Simulation summary

Task: estimate the r²SCAN+U result for rhombohedral BFO.
Answer: volume of the conventional unit cell (hexagonal axes, Z = 6) 375.9 Å³

Q: What does r²SCAN+D3(BJ) give for Sn2PtS2Se4 (Cm)?
A: The cell volume V (Z = 2) is 428.8 Å³.

Q: What does MACE-MPA-0 (machine-learned potential) give for fluorite-type stannic oxide (#225)?
A: The volume of the conventional unit cell is 132.4 Å³ and the number of atoms in the cell is 12.

Task: estimate the PBE result for Si5Ge3 (#215).
Answer: unit cell volume (8 atoms) 172.2 Å³

Task: estimate the PBEsol result for NiTaO4 (#109).
Answer: volume of the conventional unit cell 251.1 Å³, number of atoms in the cell 24 and volume per atom 10.46 Å³

Q: What does r²SCAN+rVV10 give for RbCu2TaSe4 (#119)?
A: The volume of the unit cell is 1845 Å³, the number of atoms in the cell is 64 and the volume per atom is 28.83 Å³.

Task: estimate the LDA result for CuI2Cl (P21/m).
Answer: cell volume V 213.2 Å³ and number of atoms in the cell 8

Q: What does revPBE+D3(BJ) give for Ga3As2Sb (#44)?
A: The unit cell volume (Z = 2) is 300.3 Å³.

Task: estimate the WC result for HfZrSi2O8 (#119).
Answer: unit cell volume 260.0 Å³ and number of atoms in the cell 24

Q: What does PBEsol give for NaSrP (#216)?
A: The unit cell volume is 339.5 Å³ and the number of formula units Z is 4.

Q: What does PBEsol give for GaAl3As4 (P-3m1)?
A: The unit cell volume is 146.1 Å³, the number of atoms in the cell is 8 and the volume per atom is 18.27 Å³.

Task: estimate the PBE+D3(BJ) result for Al2SeTe2 (#166).
Answer: unit cell volume (hexagonal axes, 15 atoms) 369.3 Å³